First-principles data

Formula  Space group  Method  Result
rhombohedral LiNpSe2  R-3m, rhombohedral  r2SCAN  site-projected magnetic moment of Np 3.74 μB; site-projected magnetic moment of Se -0.04 μB
orthorhombic strontium hydroxide (Sr(OH)2)  Pnma, orthorhombic  r2SCAN  phonon cutoff frequency 3784 cm^-1; DOS-weighted average phonon frequency ωav 802 cm^-1; Debye temperature from the mean phonon frequency 1538 K; widest gap in the phonon density of states 2576 cm^-1; vibrational energy at 0 K 149.1 meV per atom; specific heat at constant volume at 298 K 0.681 J g⁻¹ K⁻¹